DFT results

* Zr5BeBi3 in #193: a learned potential, at 300 K with vibrations, on a structure that the potential relaxed and DFT didn't volume at 300 K from a machine-learned potential including vibrational effects 21.15 Å³ per atom
* Zr3W2Al3B in #193: a learned potential, at 300 K with vibrations, on a structure that the potential relaxed and DFT didn't volume at 300 K from a machine-learned potential including vibrational effects 16.58 Å³ per atom
* Nd2Ni3As4 in #115: a learned potential, at 300 K with vibrations, on a structure that the potential relaxed and DFT didn't volume at 300 K from a machine-learned potential including vibrational effects 17.78 Å³ per atom
* Zr3Nb2Sn4 in P63/mcm: a learned potential, at 300 K with vibrations, on a structure that the potential relaxed and DFT didn't volume at 300 K from a machine-learned potential including vibrational effects 20.77 Å³ per atom
* skutterudite BaRu4Sb12: a learned potential, at 300 K with vibrations, on a structure that the potential relaxed and DFT didn't volume at 300 K from a machine-learned potential including vibrational effects 23.87 Å³ per atom
* CaTaN2 in R-3m: a learned potential, at 300 K with vibrations, on a structure that the potential relaxed and DFT didn't volume at 300 K from a machine-learned potential including vibrational effects 12.07 Å³ per atom
* Cu2ZnGa in #62: a learned potential, at 300 K with vibrations, on a structure that the potential relaxed and DFT didn't volume at 300 K from a machine-learned potential including vibrational effects 13.27 Å³ per atom
* K6NaAuSe3 in #186: a learned potential, at 300 K with vibrations, on a structure that the potential relaxed and DFT didn't volume at 300 K from a machine-learned potential including vibrational effects 32.65 Å³ per atom
* Ba4Sn3 in #220: a learned potential, at 300 K with vibrations, on a structure that the potential relaxed and DFT didn't volume at 300 K from a machine-learned potential including vibrational effects 41.22 Å³ per atom